Calculated properties

When hexagonal InGaO$_{3}$(0001) on top of rhombohedral Ba$_{3}$Nb$_{2}$O$_{8}$(0001) is calculated with r2SCAN+rVV10 with HSE06 band edges, the valence band offset (InGaO$_{3}$ relative to Ba$_{3}$Nb$_{2}$O$_{8}$) is 0.38 eV and the conduction band offset (InGaO$_{3}$ relative to Ba$_{3}$Nb$_{2}$O$_{8}$) is -2.52 eV. We ran r2SCAN+rVV10 on antimony pentafluoride(510) (C2/c) (terminated by F (out of 5 F) over 2 F (out of 5 F), 3 F (out of 5 F), 2 Sb, 4 F (out of 5 F) and 5 F) and found that its displacement of surface fluorine atoms away from the middle of the slab is 0.01 Å. We ran MS-PBEl on ZnAuZr$_{2}$ (Cmmm) and found that its N(E) within ~0.2 eV of E$_{F}$ is 0.868 states/eV per atom and its average v$_{F}$ is 4.715 10⁵ m/s. When ScSbTe$_{3}$ (R3m) is calculated with HSE06+D3, the ΔE$_{f}$ is -0.78 eV atom⁻¹. We ran at 0 K, r2SCAN on GaCd$_{2}$AgS$_{4}$ (Pmn2$_{1}$) and found that its max. clamped EO coefficient r$_{ij}$ is 3.17 pm/V, its maximum ratio of clamped n³r to the dielectric constant in the field direction is 4.79 pm/V and its clamped n³r along the optimal direction is 44.1 pm/V. When C$_{8}$H$_{12}$Br$_{2}$O$_{4}$ (P2$_{1}$/c) is calculated with HSE, the calculated E$_{gap}$ is 5.69 eV. When Nb3Ir on amorphous SiO2 is calculated with r²SCAN (remark: a learned potential made the glass), the EWF is 4.038 eV and the vacuum WF of the gate electrode with the dielectric removed is 3.883 eV. We ran r2SCAN+rVV10 on BaAg2Se2 (I41/amd) and found that its selenium electric field gradient (V$_{zz}$) is -15.7 ×10²¹ V/m² and its quadrupole asymmetry parameter for selenium is 0.34. We ran r²SCAN on Hf$_{2}$ScP$_{2}$ (P4/mbm) and found that its interband ε$_{2}$ at 0.5 eV is 33, its interband ε$_{2}$ at 0.75 eV is 33, its interband ε$_{2}$ at 1 eV is 34, its interband ε$_{2}$ at 1.25 eV is 27, its interband ε$_{2}$ at 1.5 eV is 25 and its interband ε$_{2}$ at 2 eV is 18. We ran r²SCAN on NpBa$_{2}$Cs$_{2}$O$_{6}$ (C2/m) and found that its CBM effective mass is 25.00 m_0. We ran r2SCAN+U on PuYbO4 (R-3m, rhombohedral) and found that its ΔE$_{f}$ is -3.35 eV atom⁻¹. When ordered Hf$_{0.5}$Ti$_{0.5}$Ni (R$\bar{3}$m) is calculated with r²SCAN, the L* (CIELAB colour) is 77, the CIELAB a* (+ red, − green) is -2, the b* (CIELAB color) is 9 and the CIELAB chroma C* is 10. We ran r2SCAN+rVV10 on hexagonal zirconium(10$\bar{1}$0) on top of aragonite-type lanthanum borate (101) (remark: this method failed a lab check: work of separation) and found that its work of interfacial separation is 1.59 J m⁻². When TaPd2P2 (P-3m1) is calculated with HSE, the bulk modulus B$_{0}$ is 179 GPa. We ran r²SCAN on AgHf4S8 (R-3m) and found that its L* (CIELAB colour) is 60, its CIELAB a* (+ red, − green) is -4, its b* (CIELAB color) is -8 and its CIELAB chroma C* is 9. When Pr$_{4}$AsS$_{3}$ (Pm$\bar{3}$m) is calculated with r²SCAN, the ΔE$_{f}$ is -2.19 eV atom⁻¹.